Pd2Se3 (Pmmn, #59) by optB86b-vdW -> conventional cell volume 236.7 Å³, number of atoms in the cell 10, volume per atom 23.67 Å³
Hf3TaBi2P2 (P3m1) by r2SCAN -> unit cell volume 166.0 Å³, number of formula units Z 1
Ca3Ni2H9 (P-3m1, #164) by r2SCAN -> conventional cell volume (14 atoms) 128.4 Å³
RbMg4Sb3 (P4/mmm, #123) by vdW-DF2 -> unit cell volume (Z = 1) 266.7 Å³